Calculated properties

triclinic Ni2Rh3Pt8 (P-1, triclinic)
functional: r2SCAN meta-GGA
plasma frequency ωp: 4.18 eV
root mean square (RMS) electron velocity on the Fermi surface: 2.80 ×10⁵ m/s
ρ0 × λ: 8.91 ×10⁻¹⁶ Ω m²
minimum plasma frequency: 3.82 eV
highest plasma frequency ωp in any direction: 4.42 eV
ρλ product along the best axis: 8.02 ×10⁻¹⁶ Ω m²

cubic Mg6Ni16Ge7 (Fm-3m, cubic)
functional: r2SCAN meta-GGA
plasma frequency ωp: 2.41 eV
root mean square (RMS) electron velocity on the Fermi surface: 2.03 ×10⁵ m/s
ρ0 × λ: 19.8 ×10⁻¹⁶ Ω m²

NiPtSi (Pnma)
functional: r2SCAN meta-GGA
plasma frequency ωp: 5.59 eV
root mean square (RMS) electron velocity on the Fermi surface: 5.48 ×10⁵ m/s
ρ0 × λ: 10.1 ×10⁻¹⁶ Ω m²
minimum plasma frequency: 4.47 eV
highest plasma frequency ωp in any direction: 6.19 eV
ρλ product along the best axis: 7.59 ×10⁻¹⁶ Ω m²

orthorhombic Ca3MgAu2 (Immm, orthorhombic)
functional: r2SCAN meta-GGA
plasma frequency ωp: 3.83 eV
root mean square (RMS) electron velocity on the Fermi surface: 5.22 ×10⁵ m/s
ρ0 × λ: 19.2 ×10⁻¹⁶ Ω m²
minimum plasma frequency: 2.53 eV
highest plasma frequency ωp in any direction: 4.35 eV
ρλ product along the best axis: 14.9 ×10⁻¹⁶ Ω m²

Zr10Ge7 (P-31m)
functional: r2SCAN meta-GGA
plasma frequency ωp: 2.44 eV
root mean square (RMS) electron velocity on the Fermi surface: 3.14 ×10⁵ m/s
ρ0 × λ: 27.8 ×10⁻¹⁶ Ω m²
minimum plasma frequency: 1.77 eV
highest plasma frequency ωp in any direction: 3.41 eV
ρλ product along the best axis: 15.6 ×10⁻¹⁶ Ω m²

rhombohedral RhZr3S6 (R-3, rhombohedral)
functional: r2SCAN meta-GGA
plasma frequency ωp: 1.48 eV
root mean square (RMS) electron velocity on the Fermi surface: 2.41 ×10⁵ m/s
ρ0 × λ: 59.0 ×10⁻¹⁶ Ω m²
minimum plasma frequency: 1.26 eV
highest plasma frequency ωp in any direction: 1.58 eV
ρλ product along the best axis: 51.6 ×10⁻¹⁶ Ω m²

orthorhombic Sc2Ge (Pnma, orthorhombic)
functional: r2SCAN meta-GGA
plasma frequency ωp: 1.68 eV
root mean square (RMS) electron velocity on the Fermi surface: 2.36 ×10⁵ m/s
ρ0 × λ: 44.3 ×10⁻¹⁶ Ω m²
minimum plasma frequency: 1.14 eV
highest plasma frequency ωp in any direction: 2.01 eV
ρλ product along the best axis: 31.3 ×10⁻¹⁶ Ω m²

orthorhombic UReC2 (Pnma, orthorhombic)
functional: r2SCAN meta-GGA
plasma frequency ωp: 1.89 eV
root mean square (RMS) electron velocity on the Fermi surface: 1.92 ×10⁵ m/s
ρ0 × λ: 30.5 ×10⁻¹⁶ Ω m²
minimum plasma frequency: 1.73 eV
highest plasma frequency ωp in any direction: 2.03 eV
ρλ product along the best axis: 27.9 ×10⁻¹⁶ Ω m²

Ca2Ag3Ge (Fmmm)
functional: r2SCAN meta-GGA
plasma frequency ωp: 3.66 eV
root mean square (RMS) electron velocity on the Fermi surface: 5.92 ×10⁵ m/s
ρ0 × λ: 23.8 ×10⁻¹⁶ Ω m²
minimum plasma frequency: 3.47 eV
highest plasma frequency ωp in any direction: 3.98 eV
ρλ product along the best axis: 16.8 ×10⁻¹⁶ Ω m²

MgGa12 (Im-3)
functional: r2SCAN meta-GGA
plasma frequency ωp: 8.90 eV
root mean square (RMS) electron velocity on the Fermi surface: 12.5 ×10⁵ m/s
ρ0 × λ: 8.06 ×10⁻¹⁶ Ω m²

orthorhombic LaSnSb (Cmcm, orthorhombic)
functional: r2SCAN+rVV10
plasma frequency ωp: 3.94 eV
root mean square (RMS) electron velocity on the Fermi surface: 6.11 ×10⁵ m/s
ρ0 × λ: 22.2 ×10⁻¹⁶ Ω m²
minimum plasma frequency: 2.92 eV
highest plasma frequency ωp in any direction: 4.40 eV
ρλ product along the best axis: 18.0 ×10⁻¹⁶ Ω m²

orthorhombic Ba5SrMg6 (Immm, orthorhombic)
functional: r2SCAN meta-GGA
plasma frequency ωp: 3.09 eV
root mean square (RMS) electron velocity on the Fermi surface: 4.37 ×10⁵ m/s
ρ0 × λ: 23.8 ×10⁻¹⁶ Ω m²
minimum plasma frequency: 3.03 eV
highest plasma frequency ωp in any direction: 3.13 eV
ρλ product along the best axis: 22.8 ×10⁻¹⁶ Ω m²

VMoAs2 (Pmc21)
functional: r2SCAN meta-GGA
plasma frequency ωp: 1.08 eV
root mean square (RMS) electron velocity on the Fermi surface: 1.48 ×10⁵ m/s
ρ0 × λ: 66.8 ×10⁻¹⁶ Ω m²
minimum plasma frequency: 0.86 eV
highest plasma frequency ωp in any direction: 1.21 eV
ρλ product along the best axis: 56.3 ×10⁻¹⁶ Ω m²

cubic U3Pt3Sn4 (I-43d, cubic)
functional: r2SCAN meta-GGA
plasma frequency ωp: 1.53 eV
root mean square (RMS) electron velocity on the Fermi surface: 1.49 ×10⁵ m/s
ρ0 × λ: 34.0 ×10⁻¹⁶ Ω m²

tetragonal CaScIr (P4/nmm, tetragonal)
functional: r2SCAN meta-GGA
plasma frequency ωp: 2.54 eV
root mean square (RMS) electron velocity on the Fermi surface: 4.28 ×10⁵ m/s
ρ0 × λ: 34.2 ×10⁻¹⁶ Ω m²
minimum plasma frequency: 2.41 eV
highest plasma frequency ωp in any direction: 2.61 eV
ρλ product along the best axis: 33.6 ×10⁻¹⁶ Ω m²

tetragonal UNi2P2 (I4/mmm, tetragonal)
functional: r2SCAN meta-GGA
plasma frequency ωp: 2.35 eV
root mean square (RMS) electron velocity on the Fermi surface: 2.53 ×10⁵ m/s
ρ0 × λ: 23.7 ×10⁻¹⁶ Ω m²
minimum plasma frequency: 2.08 eV
highest plasma frequency ωp in any direction: 2.81 eV
ρλ product along the best axis: 17.3 ×10⁻¹⁶ Ω m²

AcPt3Zn2 (P6/mmm)
functional: r2SCAN meta-GGA
plasma frequency ωp: 4.80 eV
root mean square (RMS) electron velocity on the Fermi surface: 7.02 ×10⁵ m/s
ρ0 × λ: 16.1 ×10⁻¹⁶ Ω m²
minimum plasma frequency: 3.63 eV
highest plasma frequency ωp in any direction: 6.54 eV
ρλ product along the best axis: 9.88 ×10⁻¹⁶ Ω m²

monoclinic NaTl3U2S6 (C2/m, monoclinic)
functional: r2SCAN+rVV10
plasma frequency ωp: 0.44 eV
root mean square (RMS) electron velocity on the Fermi surface: 0.74 ×10⁵ m/s
ρ0 × λ: 234 ×10⁻¹⁶ Ω m²
minimum plasma frequency: 0.18 eV
highest plasma frequency ωp in any direction: 0.67 eV
ρλ product along the best axis: 138 ×10⁻¹⁶ Ω m²

MgCoRhGe (F-43m)
functional: r2SCAN meta-GGA
plasma frequency ωp: 3.33 eV
root mean square (RMS) electron velocity on the Fermi surface: 4.93 ×10⁵ m/s
ρ0 × λ: 23.5 ×10⁻¹⁶ Ω m²

tetragonal Cu15AuAl4 (P4/mmm, tetragonal)
functional: r2SCAN meta-GGA
plasma frequency ωp: 7.50 eV
root mean square (RMS) electron velocity on the Fermi surface: 9.62 ×10⁵ m/s
ρ0 × λ: 8.69 ×10⁻¹⁶ Ω m²
minimum plasma frequency: 7.23 eV
highest plasma frequency ωp in any direction: 7.63 eV
ρλ product along the best axis: 8.35 ×10⁻¹⁶ Ω m²

tetragonal TiW (I4/mmm, tetragonal)
functional: r2SCAN meta-GGA
plasma frequency ωp: 4.85 eV
root mean square (RMS) electron velocity on the Fermi surface: 3.32 ×10⁵ m/s
ρ0 × λ: 7.38 ×10⁻¹⁶ Ω m²
minimum plasma frequency: 3.69 eV
highest plasma frequency ωp in any direction: 5.34 eV
ρλ product along the best axis: 6.17 ×10⁻¹⁶ Ω m²

tetragonal CaRuSi3 (I4mm, tetragonal)
functional: r2SCAN meta-GGA
plasma frequency ωp: 4.52 eV
root mean square (RMS) electron velocity on the Fermi surface: 5.93 ×10⁵ m/s
ρ0 × λ: 14.9 ×10⁻¹⁶ Ω m²
minimum plasma frequency: 3.96 eV
highest plasma frequency ωp in any direction: 4.77 eV
ρλ product along the best axis: 13.4 ×10⁻¹⁶ Ω m²

lacunar spinel GaV4Se8 (F-43m, cubic)
functional: r2SCAN meta-GGA
plasma frequency ωp: 0.25 eV
root mean square (RMS) electron velocity on the Fermi surface: 1.19 ×10⁵ m/s
ρ0 × λ: 971 ×10⁻¹⁶ Ω m²
spin polarization of the current: -100 %

BaIn4Sn2 (P42/mnm)
functional: r2SCAN meta-GGA
plasma frequency ωp: 4.13 eV
root mean square (RMS) electron velocity on the Fermi surface: 7.36 ×10⁵ m/s
ρ0 × λ: 23.0 ×10⁻¹⁶ Ω m²
minimum plasma frequency: 3.68 eV
highest plasma frequency ωp in any direction: 4.91 eV
ρλ product along the best axis: 17.5 ×10⁻¹⁶ Ω m²